{"compound": "RbGeVSe3", "space_group": "P21/m", "method": "r²SCAN+rVV10", "Rb-site Vzz [×10²¹ V/m²]": -5.02, "electric field gradient asymmetry η at the rubidium nucleus": 0.65, "magnitude of CQ(Rb) [MHz]": 16.2, "highest Rb NQR frequency [MHz]": 8.66, "Ge-site Vzz [×10²¹ V/m²]": -9.32, "electric field gradient asymmetry η at the germanium nucleus": 0.17}
{"compound": "La2YMgCo", "space_group": "P4/mmm", "method": "r2SCAN", "La-site Vzz [×10²¹ V/m²]": 17.0, "electric field gradient asymmetry η at the lanthanum nucleus": 0.75, "magnitude of CQ(La) [MHz]": 84.9, "highest La NQR frequency [MHz]": 17.1, "Y-site Vzz [×10²¹ V/m²]": -13.1, "electric field gradient asymmetry η at the yttrium nucleus": 0.00}
{"compound": "GdSiBO5", "space_group": "P31, #144", "method": "r2SCAN", "Gd-site Vzz [×10²¹ V/m²]": -21.4, "electric field gradient asymmetry η at the gadolinium nucleus": 0.61, "magnitude of CQ(Gd) [MHz]": 658, "highest Gd NQR frequency [MHz]": 349, "Si-site Vzz [×10²¹ V/m²]": -4.11, "electric field gradient asymmetry η at the silicon nucleus": 0.97}
{"compound": "KCa7Si3O12F3", "space_group": "P31c, #159", "method": "r2SCAN", "F-site Vzz [×10²¹ V/m²]": 1.94, "electric field gradient asymmetry η at the fluorine nucleus": 0.64}